- Cu4TiSe4 [I-42m, no. 121], n-type conduction: HSE06 with spin–orbit coupling Seebeck coefficient at room temperature and a carrier concentration of 1e+18 cm⁻³ -595 μV K⁻¹, Seebeck coefficient at room temperature and a carrier concentration of 1e+19 cm⁻³ -397 μV K⁻¹, Seebeck coefficient at room temperature and a carrier concentration of 1e+20 cm⁻³ -207 μV K⁻¹, Seebeck coefficient at room temperature and a carrier concentration of 1e+21 cm⁻³ -66 μV K⁻¹
- wurtzite CdTe [P63mc, no. 186], n-type conduction: HSE06 with spin–orbit coupling Seebeck coefficient at room temperature and a carrier concentration of 1e+18 cm⁻³ -206 μV K⁻¹, Seebeck coefficient at room temperature and a carrier concentration of 1e+19 cm⁻³ -67 μV K⁻¹
- RuTe2 [Pa-3, no. 205], n-type conduction: r2SCAN with spin–orbit coupling (remark: The undoped crystal's own electrons and holes change the coefficient by 10 μV/K or more up to 10¹⁸ per cm³ at 300 K, up to 10¹⁹ at 600 K and up to 10¹⁹ at 900 K, and the second set's often at heavier doping and lower temperature too. Those values hang on the gap, and on giving electrons and holes the same relaxation time. r2SCAN usually makes a gap too narrow. HSE06 gives these bands a gap of 0.72 eV) Seebeck coefficient at room temperature and a carrier concentration of 1e+18 cm⁻³ -315 μV K⁻¹, Seebeck coefficient at room temperature and a carrier concentration of 1e+19 cm⁻³ -148 μV K⁻¹, Seebeck coefficient at room temperature and a carrier concentration of 1e+20 cm⁻³ -42 μV K⁻¹
- Y2Mo4O15 [P21/c, no. 14], n-type conduction: r2SCAN with spin–orbit coupling Seebeck coefficient at room temperature and a carrier concentration of 1e+18 cm⁻³ -622 μV K⁻¹, Seebeck coefficient at room temperature and a carrier concentration of 1e+19 cm⁻³ -425 μV K⁻¹, Seebeck coefficient at room temperature and a carrier concentration of 1e+20 cm⁻³ -231 μV K⁻¹, Seebeck coefficient at room temperature and a carrier concentration of 1e+21 cm⁻³ -55 μV K⁻¹
- AgTaO3 [R3c], electrons: HSE06 with spin–orbit coupling Seebeck coefficient at room temperature and a carrier concentration of 1e+18 cm⁻³ -594 μV K⁻¹, Seebeck coefficient at room temperature and a carrier concentration of 1e+19 cm⁻³ -397 μV K⁻¹, Seebeck coefficient at room temperature and a carrier concentration of 1e+20 cm⁻³ -211 μV K⁻¹, Seebeck coefficient at room temperature and a carrier concentration of 1e+21 cm⁻³ -70 μV K⁻¹
- Al2GeO4F2 [Pnma, no. 62], n-type conduction: HSE06 with spin–orbit coupling Seebeck coefficient at room temperature and a carrier concentration of 1e+18 cm⁻³ -388 μV K⁻¹, Seebeck coefficient at room temperature and a carrier concentration of 1e+19 cm⁻³ -199 μV K⁻¹, Seebeck coefficient at room temperature and a carrier concentration of 1e+20 cm⁻³ -62 μV K⁻¹
- CaSn2Se3 [Immm, no. 71], valence-band holes: HSE06 with spin–orbit coupling Seebeck coefficient at room temperature and a carrier concentration of 1e+18 cm⁻³ 333 μV K⁻¹, Seebeck coefficient at room temperature and a carrier concentration of 1e+19 cm⁻³ 154 μV K⁻¹, Seebeck coefficient at room temperature and a carrier concentration of 1e+20 cm⁻³ 50 μV K⁻¹
- Ag2AuPS4 [Fmm2], holes: r2SCAN with spin–orbit coupling Seebeck coefficient at room temperature and a carrier concentration of 1e+18 cm⁻³ 521 μV K⁻¹, Seebeck coefficient at room temperature and a carrier concentration of 1e+19 cm⁻³ 325 μV K⁻¹, Seebeck coefficient at room temperature and a carrier concentration of 1e+20 cm⁻³ 150 μV K⁻¹, Seebeck coefficient at room temperature and a carrier concentration of 1e+21 cm⁻³ 77 μV K⁻¹
- AgGaGeSe4 [I-4, no. 82], valence-band holes: r2SCAN with spin–orbit coupling Seebeck coefficient at room temperature and a carrier concentration of 1e+18 cm⁻³ 738 μV K⁻¹, Seebeck coefficient at room temperature and a carrier concentration of 1e+19 cm⁻³ 540 μV K⁻¹, Seebeck coefficient at room temperature and a carrier concentration of 1e+20 cm⁻³ 344 μV K⁻¹, Seebeck coefficient at room temperature and a carrier concentration of 1e+21 cm⁻³ 154 μV K⁻¹
- AlPS4 [P-42c, no. 112], n-type conduction: HSE06 with spin–orbit coupling Seebeck coefficient at room temperature and a carrier concentration of 1e+18 cm⁻³ -530 μV K⁻¹, Seebeck coefficient at room temperature and a carrier concentration of 1e+19 cm⁻³ -333 μV K⁻¹, Seebeck coefficient at room temperature and a carrier concentration of 1e+20 cm⁻³ -151 μV K⁻¹, Seebeck coefficient at room temperature and a carrier concentration of 1e+21 cm⁻³ -44 μV K⁻¹
- M-type LuTaO4 [C2/c, no. 15], valence-band holes: r2SCAN with spin–orbit coupling Seebeck coefficient at room temperature and a carrier concentration of 1e+18 cm⁻³ 650 μV K⁻¹, Seebeck coefficient at room temperature and a carrier concentration of 1e+19 cm⁻³ 452 μV K⁻¹, Seebeck coefficient at room temperature and a carrier concentration of 1e+20 cm⁻³ 259 μV K⁻¹, Seebeck coefficient at room temperature and a carrier concentration of 1e+21 cm⁻³ 98 μV K⁻¹
- Y6SeO12 [R-3, no. 148], valence-band holes: HSE06 with spin–orbit coupling Seebeck coefficient at room temperature and a carrier concentration of 1e+18 cm⁻³ 757 μV K⁻¹, Seebeck coefficient at room temperature and a carrier concentration of 1e+19 cm⁻³ 559 μV K⁻¹, Seebeck coefficient at room temperature and a carrier concentration of 1e+20 cm⁻³ 361 μV K⁻¹, Seebeck coefficient at room temperature and a carrier concentration of 1e+21 cm⁻³ 169 μV K⁻¹
- reidite (ZrSiO4), valence-band holes: HSE06 with spin–orbit coupling Seebeck coefficient at room temperature and a carrier concentration of 1e+18 cm⁻³ 705 μV K⁻¹, Seebeck coefficient at room temperature and a carrier concentration of 1e+19 cm⁻³ 506 μV K⁻¹, Seebeck coefficient at room temperature and a carrier concentration of 1e+20 cm⁻³ 311 μV K⁻¹, Seebeck coefficient at room temperature and a carrier concentration of 1e+21 cm⁻³ 135 μV K⁻¹
- CuCoPtS4 [Imma, no. 74], valence-band holes: HSE06 with spin–orbit coupling Seebeck coefficient at room temperature and a carrier concentration of 1e+18 cm⁻³ 558 μV K⁻¹, Seebeck coefficient at room temperature and a carrier concentration of 1e+19 cm⁻³ 363 μV K⁻¹, Seebeck coefficient at room temperature and a carrier concentration of 1e+20 cm⁻³ 190 μV K⁻¹, Seebeck coefficient at room temperature and a carrier concentration of 1e+21 cm⁻³ 91 μV K⁻¹
- Na3BO3 [P21/c, no. 14], n-type conduction: HSE06 with spin–orbit coupling Seebeck coefficient at room temperature and a carrier concentration of 1e+18 cm⁻³ -408 μV K⁻¹, Seebeck coefficient at room temperature and a carrier concentration of 1e+19 cm⁻³ -217 μV K⁻¹, Seebeck coefficient at room temperature and a carrier concentration of 1e+20 cm⁻³ -70 μV K⁻¹
- LaY3Sc4O12 [Pm], holes: r2SCAN with spin–orbit coupling Seebeck coefficient at room temperature and a carrier concentration of 1e+18 cm⁻³ 618 μV K⁻¹, Seebeck coefficient at room temperature and a carrier concentration of 1e+19 cm⁻³ 421 μV K⁻¹, Seebeck coefficient at room temperature and a carrier concentration of 1e+20 cm⁻³ 242 μV K⁻¹, Seebeck coefficient at room temperature and a carrier concentration of 1e+21 cm⁻³ 121 μV K⁻¹
- Be2SeS [I-42d], holes: r2SCAN with spin–orbit coupling Seebeck coefficient at room temperature and a carrier concentration of 1e+18 cm⁻³ 511 μV K⁻¹, Seebeck coefficient at room temperature and a carrier concentration of 1e+19 cm⁻³ 319 μV K⁻¹, Seebeck coefficient at room temperature and a carrier concentration of 1e+20 cm⁻³ 154 μV K⁻¹, Seebeck coefficient at room temperature and a carrier concentration of 1e+21 cm⁻³ 56 μV K⁻¹
- MgZn2Te3 [Cc, no. 9], valence-band holes: r2SCAN with spin–orbit coupling Seebeck coefficient at room temperature and a carrier concentration of 1e+18 cm⁻³ 484 μV K⁻¹, Seebeck coefficient at room temperature and a carrier concentration of 1e+19 cm⁻³ 290 μV K⁻¹, Seebeck coefficient at room temperature and a carrier concentration of 1e+20 cm⁻³ 120 μV K⁻¹, Seebeck coefficient at room temperature and a carrier concentration of 1e+21 cm⁻³ 35 μV K⁻¹
- K4Na2TeO6 [P21/c, no. 14], n-type conduction: r2SCAN with spin–orbit coupling Seebeck coefficient at room temperature and a carrier concentration of 1e+18 cm⁻³ -393 μV K⁻¹, Seebeck coefficient at room temperature and a carrier concentration of 1e+19 cm⁻³ -203 μV K⁻¹, Seebeck coefficient at room temperature and a carrier concentration of 1e+20 cm⁻³ -63 μV K⁻¹
- ZnPd2PtO6 [Cmmm, no. 65], valence-band holes: HSE06 with spin–orbit coupling Seebeck coefficient at room temperature and a carrier concentration of 1e+18 cm⁻³ 146 μV K⁻¹, Seebeck coefficient at room temperature and a carrier concentration of 1e+19 cm⁻³ 296 μV K⁻¹, Seebeck coefficient at room temperature and a carrier concentration of 1e+20 cm⁻³ 164 μV K⁻¹, Seebeck coefficient at room temperature and a carrier concentration of 1e+21 cm⁻³ 61 μV K⁻¹
- CsLi2Cl3 [Pbcn], holes: r2SCAN with spin–orbit coupling Seebeck coefficient at room temperature and a carrier concentration of 1e+18 cm⁻³ 685 μV K⁻¹, Seebeck coefficient at room temperature and a carrier concentration of 1e+19 cm⁻³ 486 μV K⁻¹, Seebeck coefficient at room temperature and a carrier concentration of 1e+20 cm⁻³ 290 μV K⁻¹, Seebeck coefficient at room temperature and a carrier concentration of 1e+21 cm⁻³ 118 μV K⁻¹
- Ca3MgO4 [Pmmm, no. 47], n-type conduction: r2SCAN with spin–orbit coupling Seebeck coefficient at room temperature and a carrier concentration of 1e+18 cm⁻³ -458 μV K⁻¹, Seebeck coefficient at room temperature and a carrier concentration of 1e+19 cm⁻³ -267 μV K⁻¹, Seebeck coefficient at room temperature and a carrier concentration of 1e+20 cm⁻³ -120 μV K⁻¹, Seebeck coefficient at room temperature and a carrier concentration of 1e+21 cm⁻³ -42 μV K⁻¹
- ZnC4N6 [Pnma], electrons: HSE06 with spin–orbit coupling Seebeck coefficient at room temperature and a carrier concentration of 1e+18 cm⁻³ -640 μV K⁻¹, Seebeck coefficient at room temperature and a carrier concentration of 1e+19 cm⁻³ -442 μV K⁻¹, Seebeck coefficient at room temperature and a carrier concentration of 1e+20 cm⁻³ -246 μV K⁻¹, Seebeck coefficient at room temperature and a carrier concentration of 1e+21 cm⁻³ -74 μV K⁻¹
- Sr4ZrN4 [P-1, no. 2], n-type conduction: HSE06 with spin–orbit coupling Seebeck coefficient at room temperature and a carrier concentration of 1e+18 cm⁻³ -370 μV K⁻¹, Seebeck coefficient at room temperature and a carrier concentration of 1e+19 cm⁻³ -183 μV K⁻¹, Seebeck coefficient at room temperature and a carrier concentration of 1e+20 cm⁻³ -56 μV K⁻¹